First-principles data

At the r2SCAN level, rhombohedral CdGa4As4S (R3m) shows an elastic stiffness C11 of 130 GPa, an elastic stiffness C12 of 41.0 GPa, an elastic stiffness C13 of 34.8 GPa, an elastic stiffness C33 of 145 GPa, an elastic stiffness C44 of 33.2 GPa and an elastic stiffness C14 of -10.9 GPa. At the r2SCAN+rVV10 level, rhombohedral Y2BiAs (R-3m) shows an elastic stiffness C11 of 125 GPa, an elastic stiffness C12 of 35.9 GPa, an elastic stiffness C13 of 50.6 GPa, an elastic stiffness C33 of 116 GPa, an elastic stiffness C44 of 60.7 GPa and an elastic stiffness C14 of 18.5 GPa. According to r2SCAN, cubic TaFeRuZn (F-43m) has an elastic stiffness C11 of 263 GPa, an elastic stiffness C12 of 159 GPa and an elastic stiffness C44 of 107 GPa. At the r2SCAN level, orthorhombic Pd3Pb2As (Cmc21) shows an elastic stiffness C44 of 50.4 GPa, an elastic stiffness C55 of 30.7 GPa and an elastic stiffness C66 of 24.2 GPa. According to r2SCAN, CaCuSi (Imm2) has an elastic stiffness C11 of 170 GPa, an elastic stiffness C12 of 33.4 GPa, an elastic stiffness C13 of 52.9 GPa, an elastic stiffness C22 of 133 GPa, an elastic stiffness C23 of 44.9 GPa and an elastic stiffness C33 of 109 GPa. At the r2SCAN+rVV10 level, triclinic C6H13Cl2NO (P-1) shows an elastic stiffness C44 of 5.7 GPa, an elastic stiffness C55 of 3.8 GPa, an elastic stiffness C66 of 6.8 GPa, an elastic stiffness C14 of -1.3 GPa, an elastic stiffness C15 of -0.5 GPa and an elastic stiffness C16 of -1.4 GPa. At the r2SCAN+rVV10 level, monoclinic Ba2Sb3 (P21/c) shows an elastic stiffness C46 of -0.1 GPa. According to r2SCAN, cubic RuPtZnAl (F-43m) has an elastic stiffness C11 of 338 GPa, an elastic stiffness C12 of 154 GPa and an elastic stiffness C44 of 122 GPa. At the r2SCAN+U level, triclinic Li2NiW2O8 (P-1) shows an elastic stiffness C44 of 69.9 GPa, an elastic stiffness C55 of 71.3 GPa, an elastic stiffness C66 of 62.9 GPa, an elastic stiffness C14 of -4.8 GPa, an elastic stiffness C15 of 23.8 GPa and an elastic stiffness C16 of 7.8 GPa. According to r2SCAN+rVV10, Hf2TeS6 (C2/m) has an elastic stiffness C44 of 29.5 GPa, an elastic stiffness C55 of 36.7 GPa, an elastic stiffness C66 of 28.2 GPa, an elastic stiffness C15 of 22.7 GPa, an elastic stiffness C25 of 9.3 GPa and an elastic stiffness C35 of 30.4 GPa. According to r2SCAN, monoclinic Pd4InBi (C2/m) has an elastic stiffness C44 of 45.2 GPa, an elastic stiffness C55 of 25.7 GPa, an elastic stiffness C66 of 33.6 GPa, an elastic stiffness C15 of 15.1 GPa, an elastic stiffness C25 of -0.5 GPa and an elastic stiffness C35 of 7.3 GPa. At the r2SCAN level, orthorhombic BaNiGa2 (Cmcm) shows an elastic stiffness C11 of 124 GPa, an elastic stiffness C12 of 35.9 GPa, an elastic stiffness C13 of 46.1 GPa, an elastic stiffness C22 of 78.4 GPa, an elastic stiffness C23 of 36.9 GPa and an elastic stiffness C33 of 103 GPa. At the r2SCAN level, tetragonal AgMgSe2 (P4/mmm) shows an elastic stiffness C11 of 121 GPa, an elastic stiffness C12 of 58.9 GPa, an elastic stiffness C13 of 38.8 GPa, an elastic stiffness C33 of 142 GPa, an elastic stiffness C44 of 25.7 GPa and an elastic stiffness C66 of 44.0 GPa. At the r2SCAN level, rhombohedral RbHf2(PO4)3 (R-3c) shows an elastic stiffness C11 of 174 GPa, an elastic stiffness C12 of 84.6 GPa, an elastic stiffness C13 of 110 GPa, an elastic stiffness C33 of 206 GPa, an elastic stiffness C44 of 85.7 GPa and an elastic stiffness C14 of -15.5 GPa. At the r2SCAN level, monoclinic GaSnIrS2 (Cm) shows an elastic stiffness C11 of 206 GPa, an elastic stiffness C12 of 59.7 GPa, an elastic stiffness C13 of 72.5 GPa, an elastic stiffness C22 of 170 GPa, an elastic stiffness C23 of 69.2 GPa and an elastic stiffness C33 of 153 GPa. According to r2SCAN, Ru3Al2B2 (Cmmm) has an elastic stiffness C11 of 393 GPa, an elastic stiffness C12 of 212 GPa, an elastic stiffness C13 of 155 GPa, an elastic stiffness C22 of 357 GPa, an elastic stiffness C23 of 160 GPa and an elastic stiffness C33 of 466 GPa.